* monoclinic Sr₂SnTe₂S₂ (No. 11), electrons: HSE06+SOC highest power factor over relaxation time (with a coefficient of at least 100 microvolt per K, 900 K) 34 ×10¹⁰ W/(m K² s)
* rhombohedral Rb₂Sn₂O₃ (No. 166), electrons: HSE06+SOC highest power factor over relaxation time (with a coefficient of at least 100 microvolt per K, 300 K) 2.6 ×10¹⁰ W/(m K² s), highest power factor over relaxation time (with a coefficient of at least 100 microvolt per K, 600 K) 14 ×10¹⁰ W/(m K² s), highest power factor over relaxation time (with a coefficient of at least 100 microvolt per K, 900 K) 31 ×10¹⁰ W/(m K² s)